Computed values

Crystal; Space group; Method; Result
CoCu; R3̄m; PET-OMat-S (machine-learned potential); "cell volume (hexagonal axes, 6 atoms) 67.86 Å³; volume per atom 11.31 Å³"
V4N3; I4/mmm; HSE06; "conventional cell volume 127.7 Å³; number of atoms in the cell 14"
α-USi₂; -; r2SCAN; volume of the unit cell (Z = 4) 224.5 Å³
Sn₃Be₃Se₄Te₂; P3m1; PBEsol; "unit cell volume 321.3 Å³; number of formula units Z 1"
Pd4Se; P-421c; r2SCAN; "cell volume V 158.7 Å³; number of atoms in the cell 10"
Mg₆Ga₇O₁₆; I4̄3d; r2SCAN; "cell volume V 1598 Å³; number of formula units Z 4"
Ni4AlPSe4; P-42c; r²SCAN+rVV10; "volume of the conventional unit cell 406.8 Å³; number of formula units Z 2; volume per atom 20.34 Å³"
AlB2-type TiB₂; P6/mmm; PET-MAD-S 1.6 (machine-learned potential); "volume of the unit cell 25.61 Å³; number of formula units Z 1"
ZnFeS2; P-4m2; r2SCAN; cell volume V (Z = 1) 77.56 Å³
MoPt₃; Pmmn; HSE06; conventional cell volume (8 atoms) 120.0 Å³
LuOH; R3̄m; r²SCAN+D3(BJ); "volume of the conventional unit cell (hexagonal axes) 207.7 Å³; number of atoms in the cell 18; volume per atom 11.54 Å³"
Cu; -; LDA; "unit-cell volume (4 atoms) 43.96 Å³; volume per atom 10.99 Å³"